Simulation summary

1. LiMgPtGa (P63mc): r2SCAN+rVV10 formation energy from the elements -0.65 eV/atom
2. C6H4F4I2N2 (P-1): rVV10 formation energy from the elements -0.49 eV/atom